DFT-r2SCAN run on Ba₂Sr₅Zn (space group Pbam) finished: resistivity–mean free path product along the worst axis = 121 ×10⁻¹⁶ Ω m², transport spin polarization = -20 %
DFT-r2SCAN run on HfZnGaAl (space group Pmmm) finished: resistivity–mean free path product along the worst axis = 14.8 ×10⁻¹⁶ Ω m²
DFT-r2SCAN run on Ti₅Sn₄ (space group P6₃/mcm) finished: resistivity–mean free path product along the worst axis = 30.3 ×10⁻¹⁶ Ω m², transport spin polarization = 4 %
DFT-r2SCAN run on Y₂Rh₃Ge (space group R3̄m) finished: resistivity–mean free path product along the worst axis = 20.1 ×10⁻¹⁶ Ω m²
DFT-r2SCAN run on W3NiRh4 (space group I4/mmm) finished: resistivity–mean free path product along the worst axis = 23.4 ×10⁻¹⁶ Ω m²
DFT-r2SCAN run on Fe₄Zn₅ (space group I4/mmm) finished: resistivity–mean free path product along the worst axis = 12.3 ×10⁻¹⁶ Ω m², transport spin polarization = 64 %
DFT-r2SCAN run on Y₄Pd₃Cu (space group Pmm2) finished: resistivity–mean free path product along the worst axis = 27.8 ×10⁻¹⁶ Ω m²
DFT-r2SCAN run on HfZn₃ (space group Cmcm) finished: resistivity–mean free path product along the worst axis = 20.2 ×10⁻¹⁶ Ω m²
DFT-r2SCAN run on Pd₃As₂ (space group Ibam) finished: resistivity–mean free path product along the worst axis = 18.6 ×10⁻¹⁶ Ω m²
r²SCAN+rVV10 run on Ba₅PbI₄ (space group I4/m) finished: resistivity–mean free path product along the worst axis = 40.5 ×10⁻¹⁶ Ω m²
DFT-r2SCAN run on ZrV₂Mn₃ (space group P4/mmm) finished: resistivity–mean free path product along the worst axis = 33.7 ×10⁻¹⁶ Ω m², transport spin polarization = 26 %
DFT-r2SCAN run on BaSr₂Ga (space group P4/mmm) finished: resistivity–mean free path product along the worst axis = 708 ×10⁻¹⁶ Ω m²